Simulation summary

| Formula | Functional | Remark | Result |
|---|---|---|---|
| Ni<sub>2</sub>B (211) (I4/mcm)/Ni<sub>2</sub>Si (100) (Pnma) interface | r2SCAN+rVV10 | - | work of separation W<sub>sep</sub> 4.52 J/m2; shortest distance across the interface 2.03 Å; work function difference (film minus the substrate) 0.70 eV |
| Pd<sub>13</sub>Te<sub>3</sub> (100) (Fd-3m)/NbO (100) (Pm-3m) interface | r2SCAN+rVV10 | - | work of separation W<sub>sep</sub> 3.69 J/m2; shortest distance across the interface 2.42 Å; work function difference (film minus the substrate) 1.65 eV |
| ZrS<sub>2</sub> (0001) (P-3m1)/Ca<sub>2</sub>SnO<sub>4</sub> (010) (Pbam) interface | r2SCAN+rVV10 | - | work of separation W<sub>sep</sub> 0.863 J/m2; shortest distance across the interface 2.02 Å; potential step due to the interface dipole 3.08 eV |
| CuZn (110) on top of Ta-ended tungsten carbide-type TaN (10−11) | r2SCAN+rVV10 | - | work of separation W<sub>sep</sub> 3.42 J/m2; work of adhesion (capped at twice the metal surface energy) 3.23 J/m2; Young–Dupré contact angle 0 degrees; vertical distance across the interface 2.30 Å |
| CaAgAs (0001) (P-62m)/InSe (0001) (P-6m2) interface | r2SCAN+rVV10 | - | work of separation W<sub>sep</sub> 0.437 J/m2; shortest distance across the interface 3.06 Å |
| ZnSiN<sub>2</sub> (010) (Pna2<sub>1</sub>)/Ba<sub>4</sub>Sb<sub>2</sub>O (001) (I4/mmm) interface | r2SCAN+rVV10 | - | work of separation W<sub>sep</sub> 1.13 J/m2; shortest distance across the interface 2.74 Å; potential step due to the interface dipole 1.19 eV |
| NiAl (110) (Pm-3m)/Li<sub>2</sub>Te (111) (Fm-3m) interface | r2SCAN+rVV10 | this method failed a lab check: work of separation | work of separation W<sub>sep</sub> 0.633 J/m2 |
| Sc<sub>2</sub>C (0001) (P-3m1)/Mo<sub>3</sub>Si (111) (Pm-3n) interface | r2SCAN+rVV10 | - | work of separation W<sub>sep</sub> 3.28 J/m2; shortest distance across the interface 2.74 Å; work function difference (film minus the substrate) -0.422 eV |
| Pt (110) (Fm-3m)/CuInS<sub>2</sub> (110) (I-42d) interface | r2SCAN+rVV10 | this method failed a lab check: work of separation | work of separation W<sub>sep</sub> 2.35 J/m2 |
| AlP (110) (F-43m)/InGaP<sub>2</sub> (100) (P-4m2) [zincblende (110)] interface, fit 2 | r2SCAN+rVV10 | - | ideal work of separation 2.06 J/m2; minimum film–substrate interatomic distance 2.37 Å; interface dipole barrier -0.14 eV |
| Ag (100) (Fm-3m)/TaON (11-1) (P2<sub>1</sub>/c) interface | r2SCAN+rVV10 | this method failed a lab check: work of separation | work of separation W<sub>sep</sub> 0.94 J/m2 |
| RuSi (100) (P2<sub>1</sub>3)/ZnCO<sub>3</sub> (10-14) (R-3c) interface | r2SCAN+rVV10 | - | work of separation W<sub>sep</sub> 0.71 J/m2; shortest distance across the interface 2.19 Å; potential step due to the interface dipole -0.14 eV |